orthorhombic TiLi$_{6}$Si in #59 by r2SCAN meta-GGA (remark: the magnetic order is undecided) -> net moment 0.01 μB/atom
monoclinic CrF$_{4}$ in #15 by r2SCAN+U+rVV10 -> net moment 0.00 μB/atom
monoclinic AlNi$_{3}$LiO$_{5}$ in #12 by HSE06 hybrid DFT -> net moment 0.00 μB/atom
orthorhombic K$_{3}$EuSi$_{3}$O$_{10}$H$_{2}$ in #62 by r2SCAN meta-GGA -> net moment 0.32 μB/atom
cubic AlFeCo$_{2}$ in #225, (110)-plane biaxial strain: +2.4% by HSE06 hybrid DFT -> net moment 1.27 μB/atom; vs experimental value: unstrained AlFeCo2 (Fm-3m): saturation moment per atom = 1.38 μB
rhombohedral PuBiLi$_{2}$O$_{6}$ in #148 by r2SCAN meta-GGA -> net moment 0.00 μB/atom
rhombohedral Au$_{17}$Sc$_{2}$ in #166 by r2SCAN meta-GGA -> net moment 0.05 μB/atom
trigonal In$_{24}$MnSi$_{23}$O$_{72}$ in #149 by r2SCAN meta-GGA (remark: the magnetic order is undecided) -> net moment 0.03 μB/atom